According to r2SCAN, S2SeY3 in P-3m1 has a states at the Fermi level of 0.48 per eV per atom.

At the r2SCAN+D4 level, Ba4SeTe3 in Pmmm (-2.4% isotropic strain within the (001) plane) shows a lowest optical phonon at the zone centre (negative if imaginary) of 38.80 cm⁻¹, a mean electronic relative permittivity of 5.336 and a long-wavelength refractive index (mean over directions) of 2.310.

At the r2SCAN+rVV10 level, the 57Fe Mössbauer resonance in C9H17B9FeO2 in P-1 shows an isomer shift against α-iron (Fe) of -0.03 mm/s, a quadrupole splitting (Fe) of 1.63 mm/s, a field gradient Vzz (Fe) of 9.59 ×10²¹ V/m² and a field gradient's asymmetry (Fe) of 0.34.

According to r2SCAN, Ti2ZnZr3 in P4/mmm has an energy of formation of -0.07 eV per atom.

In the lab, Ga0.6In0.4P (alloy, F-43m) shows a band gap of 1.85 eV (approximate; 30-35 nm film made by In ion implantation of GaP(111) and annealing). According to HSE06, Ga3In2P5 in Imm2 (under biaxial strain of +1.6% in the (100) plane, other dimensions fixed) has a calculated smallest direct gap of 1.612 eV, a hole mass (harmonic mean over directions) of 0.232 m_e, an energy relative to the unstrained cell of 6.776 meV/atom and a mean in-plane stress, positive in tension of 2.927 GPa.

At the r2SCAN+SOC level, anti-ReO3 copper(I) nitride (remark: The undoped crystal's own electrons and holes change the coefficient by 10 μV/K or more up to 10¹⁸ per cm³ at 300 K, up to 10²⁰ at 600 K and up to 10²⁰ at 900 K, and the second set's often at heavier doping and lower temperature too. Those values, of which some even have their sign reversed, hang on the gap, and on giving electrons and holes the same relaxation time. r2SCAN usually makes a gap too narrow. HSE06 gives these bands a gap of 0.76 eV) shows a undoped Seebeck coefficient with scattering by density of states (300 K) of -81 μV/K, a undoped Seebeck coefficient with scattering by density of states (600 K) of -202 μV/K and a undoped Seebeck coefficient with scattering by density of states (900 K) of -185 μV/K.

At the HSE06+SOC level, n-type carriers in Al3NO3 in R-3m shows a Seebeck coefficient at 900 K (doping 1e+18 per cm³) of -512 μV/K, a Seebeck coefficient at 900 K (doping 1e+19 per cm³) of -316 μV/K and a Seebeck coefficient at 900 K (doping 1e+20 per cm³) of -138 μV/K.

According to r2SCAN, AuInSr in P-6m2 has a states at the Fermi level per eV per atom of its element (Sr 4d) of 0.38, a states at the Fermi level per eV per atom of its element (Au 5d) of 0.077, a states at the Fermi level per eV per atom of its element (In 5s) of 0.048 and a states at the Fermi level per eV per atom of its element (In 5p) of 0.92.

According to HSE06, a chemically disordered alloy of (BixAs1−x)2S3 (x = 0.9375) in Pnma has a calculated band gap with spin-orbit coupling of 1.54 eV and a calculated least direct gap of 2.18 eV.

At the r2SCAN+rVV10 with HSE06 band edges level, a Sc dopant on a Ge site in alpha-germanium monotelluride (growth conditions most conducive to defect formation) (remark: further charges may be stable) shows a formation energy with Fermi level in mid gap of 0.90 eV.

According to r2SCAN+rVV10, CeH2I4Y in P-6m2 has an energy above hull of 7 meV/atom, a cohesive energy of 3.80 eV/atom, a density of 5.52 g/cm³ and a formation energy with spin-orbit coupling of -1.386 eV/atom.

According to r2SCAN, Al2Si2O7 in C2/m has a mean distance from Al to its 6 nearest neighbours of 1.951 Å.

According to r2SCAN+U, Fe2NiO24P6V3 in P1 has an energy above hull of 37 meV/atom and a density of 3.46 g/cm³.

At the PBEsol level, AsMg2N3 in Cmc2_1 shows a volume of 12.1 Å³ per atom.

At the PET-MAD-S 1.6 (machine-learned potential) level, As2CuK4Rb in R-3m shows an elastic constant C44 of 4.09 GPa, a Poisson's ratio (Hill average) of 0.312, a longitudinal speed of sound in a polycrystal of 3.224 km/s, a transverse speed of sound in a polycrystal of 1.684 km/s and an elastic Debye temperature of 177.9 K.

According to PET-OMAD-S (machine-learned potential), IrPZr in F-43m (remark: without LO-TO splitting) has a top optical phonon of 252 cm⁻¹.

At the r2SCAN+rVV10 level, the (110) facet of OsPa2 in I4/mcm shows a work function of 3.09 eV.

According to r2SCAN, Ni2ScSn2Ti in R3m has a volume of 18.2 Å³ per atom.

According to r2SCAN+rVV10, Ac4N2Se2S in C2/m has a hole mass (normal to the bc plane) of 0.41 m_e, a hole mass (along c) of 1.6 m_e and a hole mass (along b) of 2.2 m_e.

According to WC, AlCoIrTa in Pmmm has a density of states within about 0.2 eV of the Fermi level of 0.737 states/eV per atom, a mean Fermi velocity of 3.514 10⁵ m/s, a spin polarisation near the Fermi level of 22.05 % and a largest spin moment on one atom of 0.488 μB.

According to r2SCAN, ZnPtTeO6 in P42nm has an energy above hull of 0.0 meV/atom, a cohesive energy of 4.00 eV/atom, a density of 8.13 g/cm³ and a formation energy with spin-orbit coupling of -1.060 eV/atom.

At the r2SCAN+SOC level, p-type carriers in AgLi2Sn2 in I4_1/amd (remark: The undoped crystal's own electrons and holes change the coefficient by 10 μV/K or more up to 10²¹ per cm³ at 300 K, up to 10²¹ at 600 K and up to 10²¹ at 900 K, and the second set's often at heavier doping and lower temperature too. Those values hang on the overlap, and on giving electrons and holes the same relaxation time. r2SCAN can close a real gap) shows a Seebeck coefficient at 600 K (doping 1e+18 per cm³) of 10 μV/K, a Seebeck coefficient at 600 K (doping 1e+19 per cm³) of 10 μV/K, a Seebeck coefficient at 600 K (doping 1e+20 per cm³) of 10 μV/K and a Seebeck coefficient at 600 K (doping 1e+21 per cm³) of 9 μV/K.

According to r2SCAN+rVV10 with HSE06 band edges, orthorhombic NiSi(111) on monoclinic Al2Ge2O7(100) (remark: this method failed a lab check: a barrier's change between two metals on one substrate) has an electron barrier of 2.52 eV and a hole barrier of 3.14 eV.

According to r2SCAN, BaGe2In2 in I4/mmm has a unscreened plasma energy of free electrons of 6.06 eV, a least unscreened plasma energy over polarisations of 2.23 eV, a lowest plasmon of 11.20 eV, a sunlight absorbed by an opaque piece of 39 %, a daylight through a 10 nm film of 24 % and a width of hyperbolic range of 0.87 eV.

According to r2SCAN+rVV10, K4La3S8Sc in R-3m has an energy above hull of 32 meV/atom, a cohesive energy of 4.96 eV/atom and a density of 3.33 g/cm³.

At the r2SCAN+rVV10 level, Hf2SnSe4Te2 in P3m1 shows a lowest optical phonon at the zone centre (negative if imaginary) of 15.33 cm⁻¹.

At the r2SCAN level, IrO6SnSr in P-31c shows a hole mass (in the ab plane) of 2.6 m_e and a hole mass (along c) of 4.1 m_e.

According to r2SCAN, CaGd4N4O in I4/m has a mean electron mass of 0.26 electron masses.

At the r2SCAN with HSE06 band edges level, the CdZnTe2(001)–Ho interface (remark: this method failed a lab check: a barrier's change between two contacts on one III–V crystal; this method failed a lab check: a barrier's change between two nitrides or other such compounds on Si or Ge; 4f levels left out) shows an electron barrier of 0.0697 eV and a hole barrier of 1.41 eV.

At the r2SCAN level, Ba2Sr5Ca5 in C2/m shows an energy above hull of 42 meV/atom, a cohesive energy of 1.92 eV/atom and a density of 2.42 g/cm³.

At the r2SCAN level, Sb2Ti8W in Immm shows an electrons per atom (filled shells, Ti 3d) of 3.0, a band centre from the Fermi level (filled shells, Ti 3d) of -1.44 eV, an electrons per atom (filled shells, W 5d) of 5.2, a band centre from the Fermi level (filled shells, W 5d) of -2.08 eV, an electrons per atom (filled shells, Sb 5s) of 1.5 and a band centre from the Fermi level (filled shells, Sb 5s) of -10.74 eV.

According to r2SCAN+rVV10, F-43m GaAs(100) on I4/mmm Ba2HfS4(001) has a work of separation of 0.55 J/m², a shortest distance across of 2.38 Å and an interface dipole of 1.91 eV.